r2SCAN with HSE06 band edges gives V_Y in Y₃Au₃Sb₄ (I4̄3d) (at the allowed chemical potentials that minimize its formation energy) (remark: further charges may be stable) a formation energy (E_F = E_g/2) of 1.38 eV. r2SCAN meta-GGA predicts that Nb₃NiRu₂ (Cmmm) has an unscreened free-carrier plasma energy ħω_p of 2.82 eV, a minimum unscreened plasma energy over polarizations of 2.13 eV, a lowest plasmon energy of 14.12 eV, a solar absorptance α_s (opaque) of 39 %, a luminous transmittance T_lum for a 10 nm thin film of 15 % and a hyperbolic bandwidth of 0.00 eV. r2SCAN meta-GGA gives CaGa₅Si₃ (C2/m) a density ρ of 4.21 g/cm^3, an E_compound − E_competing phases of 144 meV per atom, a cohesion energy of 3.46 eV per atom and an electronic DOS g(E_F) of 0.14 per eV per atom. r2SCAN meta-GGA predicts that Zr₆Pd₇Sn₁₀ (C222) has a density ρ of 8.15 g/cm^3, an E_compound − E_competing phases of 27 meV per atom, a cohesion energy of 4.84 eV per atom and an electronic DOS g(E_F) of 0.08 per eV per atom. r2SCAN meta-GGA gives CaY3Mg6 (P21/m) a Ca 3d partial density of states at the Fermi level per eV per Ca atom of 0.71 and an Y 4d partial density of states at the Fermi level per eV per Y atom of 1.17. r2SCAN meta-GGA gives InCr4S8 (F-43m) a logarithmic volume derivative of the magnetic moment of 0.52 and a bulk modulus of 66.2 GPa. DFT-LDA predicts that Ca2Al3Ga5 (P2) (remark: doubtful: it includes the strain energy of another functional's geometry) has an enthalpy of formation of -0.33 eV per atom. r2SCAN meta-GGA gives Sr3Ag2In9 (Immm) a 400–700 nm absorption cross section per volume of a sphere in water in the small-particle limit of 13 μm²/μm³ and a 700–1350 nm absorption cross section per volume of a sphere in water in the small-particle limit of 3.7 μm²/μm³. r2SCAN+U gives CaCoTeO₆ (C2) a T_CW of 5.9 K. r2SCAN with HSE06 band edges gives PtSn₂/Ge(110) (remark: this method failed its lab check) an E_c − E_F at the interface of 0.65 eV and an E_F − E_v at the interface of 0.01 eV. r2SCAN meta-GGA predicts that Ca3Pt7Al2 (R-3m) has a single-crystal elastic constant C11 of 236 GPa, a single-crystal elastic constant C12 of 91.3 GPa, a single-crystal elastic constant C13 of 92.1 GPa, a single-crystal elastic constant C33 of 250 GPa, a single-crystal elastic constant C44 of 49.9 GPa and a single-crystal elastic constant C14 of 12.7 GPa. r2SCAN+rVV10 with HSE06 band edges predicts that cubic InP(110) covered by cubic CuI(110) (remark: not checked against measurements) has a barrier height for holes going from the film to the substrate of 0.12 eV and a barrier height for electrons going from the substrate to the film of 1.30 eV. r2SCAN meta-GGA predicts that ThRhSi₃ (I4mm) has an average volume per atom of 17.6 Å3/atom. r2SCAN+rVV10 with HSE06 band edges gives C on As's site in CaAs (P-62m) (site 2e at 0 0 0.29, in the growth that favours it most) (remark: further charges may be stable) a formation energy (E_F = E_g/2) of 3.54 eV. PET-OMAD-S (machine-learned potential) gives Sn3Ge2Si (P3m1) an enthalpy of formation of 0.11 eV per atom. DFT (PBEsol) gives Li₂CdSiTe₄ (I4̄2m) a lowest zone-center optical phonon frequency (negative if imaginary) of 37.78 cm^-1. WC gives WRh₇ (Fm3̄m) a near-Fermi-level density of states (DOS, window half-width ≈ 0.4 eV) of 1.078 states/eV per atom. rVV10 gives Hg₃As₂I₂ (P1̄) (with the lattice vectors of Hg₃Sb₂I₂) (remark: doubtful: it relaxed to a cell whose proportions differ from the given one's by over 8%) a lowest zone-center optical phonon frequency (negative if imaginary) of 21.82 cm^-1. r2SCAN meta-GGA gives Y2IrSn (P4/mmm) a n(Sn 5p) per atom summed over filled states of 2.9 and a Sn 5p-band center vs. E_F (occupied states) of -2.57 eV. r2SCAN meta-GGA gives Cu₂InAlS₄ (I4̄) (for T = 300 K) a third-order force as a percentage of the second-order force for classical thermal displacements of 21, a four-phonon percentage of the total scattering rate of heat-carrying phonons of 16 and a coherence contribution to lattice thermal conductivity in percent of 2. r2SCAN meta-GGA gives Nd₂Zn₆Ge₃(112̄1) (P6̄2m) (top layer 4 Zn, then Zn) a work function φ of 3.85 eV. r2SCAN+U shifted to the HSE06 gap gives BiMn₂InO₆ (R3) an ordinary index n_o at 589 nm (E ⊥ c) of 2.22 and a refractive index at 589 nm for light polarized along c of 1.89. HSE06 hybrid DFT gives Ca₂FeO₃Br (P4/nmm) a calculated direct band gap of 3.91 eV. r2SCAN meta-GGA gives rutile MgF2 (P42/mnm) an energy above the convex hull of 0.0 meV per atom, a cohesion energy of 4.99 eV per atom and a density ρ of 3.18 g/cm^3. When MgF2 (P42/mnm) is measured, the cohesive energy is 1471 kJ/mol, or 5.082 eV per atom (atomization energy of the solid) and the density is 3.148 g/cm³ (sellaite, artificial material).